First-principles data

| Compound | Theory | Remark | Valence offset (film less substrate) [eV] | Conduction offset (film less substrate) [eV] |
|---|---|---|---|---|
| rhombohedral BaGeF6(01-12)/tetragonal La2Pd2O5(111) | r²SCAN+rVV10 with HSE06 band edges | - | -4.71 | 0.984 |
| I-42m Cu2WS4(001) on P42/nmc HfO2(100) | r²SCAN+rVV10 with HSE06 band edges | - | 0.58 | -3.42 |
| Pm-3m LaAlO3(110) on I-42d CuInS2(110) | r²SCAN+rVV10 with HSE06 band edges | - | -2.42 | 1.26 |
| orthorhombic Sr2PdO3(001)/orthorhombic MoO3(100) | r²SCAN+rVV10 with HSE06 band edges | - | 1.87 | 0.698 |
| orthorhombic GeAsSe(001)/tetragonal CsAuCl3(001) | r²SCAN+rVV10 with HSE06 band edges | - | -0.75 | 0.68 |
| B3 BeTe(110)/cubic Ge(110), lattice match 2 | r²SCAN+rVV10 | this method missed its lab check | -0.87 | 0.80 |
| I-42d MgSiAs2(101) on I-42d AgGaS2(101), fit 3 | r²SCAN+rVV10 | this method missed its lab check | 0.09 | -0.04 |
| tetragonal CdZnTe2(001) [zincblende (100)]/tetragonal HgCdTe2(001) [zincblende (100)], lattice match 2 | r²SCAN+rVV10 with dielectric-dependent hybrid r²SCAN band edges | not checked against measurements | -0.20 | 1.11 |
| Fm-3m LiCl(100) on P4/nmm LaSF(001) | r²SCAN+rVV10 with HSE06 band edges | - | -1.28 | 4.26 |
| cubic AlAs(110)/tetragonal ZnGeAs2(110), lattice match 4 | HSE06 hybrid DFT | this method missed its lab check | -0.55 | 0.38 |
| Cm AlGa3N4(010) [wurtzite (11-20)] on C2221 Y3TaO7(010) | r²SCAN+rVV10 with HSE06 band edges | - | 0.33 | -1.00 |
| chalcopyrite AgAlTe2(101)/chalcopyrite AgGaTe2(101), lattice match 2 | r²SCAN+rVV10 with dielectric-dependent hybrid r²SCAN band edges | not checked against measurements | -0.34 | 0.79 |